Calculated properties

Within DFT-r2SCAN, a (112) slab of tetragonal CuRh3 (space group I4/mmm, #139) is found to have a surface energy of 2.04 J/m².
Within DFT-r2SCAN, orthorhombic CdS2O4As2F12 (space group Fdd2, #43) is found to have a conduction-band density-of-states effective mass of 12 mₑ, an effective conduction band density of states (300 K) of 1e+21 cm⁻³, an energy separation between the two lowest conduction bands of 0.00 eV, a hole effective mass mh* of 10 mₑ, a density-of-states mass md* for holes of 7.3 mₑ and a hole effective density of states (Nv) at room temperature of 4.9e+20 cm⁻³.
alumina covered by CaW was studied in r²SCAN with HSE06 band edges (remark: a learned potential made the glass; doubtful), where its hole injection barrier equals 5.038 eV.
orthorhombic NiCo5ZrSi6 (space group Cmm2, #35) was studied in DFT (LDA) (remark: doubtful: it includes the strain energy of another functional's geometry), where its ΔE_mix vs. P6/mmm ZrCo6Si6 and P6/mmm ZrNi6Si6 equals 3.639 meV atom⁻¹.
ilmenite-type calcium metaplumbate was studied in DFT-r2SCAN, where its net spin moment equals 0.00 μB/atom.
Within DFT-HSE06, TaSbS4 (space group P2/m) is found to have a calculated E_gap of 0.00 eV.
monoclinic K4HCl2Br (space group P2/m, #10) was studied in DFT-PBEsol, where its softest optical mode frequency at q = 0 (negative if unstable) equals 49.03 cm^-1, its one-third of the trace of the high-frequency dielectric tensor equals 2.542 and its n∞ (orientational average) equals 1.594.
Cs2Mg2BiP (space group P4mm) was studied in r²SCAN+rVV10, where its electron effective mass in the ab plane equals 0.31 mₑ and its electron effective mass along c equals 1.3 mₑ.